First-principles data

According to G0W0 from r2SCAN, hafnium carbodiimide (Pbcn) (start: r²SCAN) has a minimum over k of E$_{c}$(k) − E$_{v}$(k) in r2SCAN-based G0W0 of 4.92 eV and an energy of the minimum direct gap above E$_{g}$ in r²SCAN-based G₀W₀ of 0.03 eV.
At the G0W0 from r2SCAN level, BrO$_{4}$ThV (Cmcm) (start: r²SCAN) shows a minimum over k of E$_{c}$(k) − E$_{v}$(k) in r2SCAN-based G0W0 of 4.07 eV and an energy of the minimum direct gap above E$_{g}$ in r²SCAN-based G₀W₀ of 0.01 eV.